First-principles data

r²SCAN run on Sc2SeS2 (space group Immm, #71) finished: volume of the unit cell (10 atoms) = 228.3 Å³
r²SCAN run on PdAuAl4 (space group P4/mmm, #123) finished: volume of the conventional unit cell (Z = 1) = 105.9 Å³, volume per atom = 17.65 Å³
PBEsol run on CdAl2SiO6 (space group R3, #146) finished: unit cell volume (hexagonal axes) = 568.2 Å³, number of formula units Z = 6, volume per atom = 9.470 Å³
LDA run on columbite-type SnO2 finished: conventional cell volume (12 atoms) = 137.9 Å³
PBEsol run on Ba2TiMoO6 (space group Fm-3m, #225) finished: cell volume = 512.2 Å³, number of formula units Z = 4
r2SCAN+rVV10 run on CrRu3 (space group Pmmn, #59) finished: volume of the unit cell (8 atoms) = 103.4 Å³
TPSS run on V4FeIr5 (space group P4/mmm, #123) finished: unit cell volume (10 atoms) = 135.7 Å³
r²SCAN run on Rb2Zn3(SeO3)4 (space group P21/c, #14) finished: volume of the unit cell = 1479 Å³, number of atoms in the cell = 84
PBEsol run on Sr4Po3S (space group Pm-3m, #221) finished: cell volume = 287.1 Å³, number of atoms in the cell = 8
PBE run on HgS (space group P6222, #180) finished: unit cell volume = 143.5 Å³, number of atoms in the cell = 6
PBE0+SOC run on Be2Zn3S2Te3 (space group R3m, #160) finished: unit cell volume (hexagonal axes) = 682.8 Å³, number of atoms in the cell = 30
r²SCAN run on HoRh2P2 (space group I4/mmm) finished: unit cell volume = 470.1 Å³, number of atoms in the cell = 30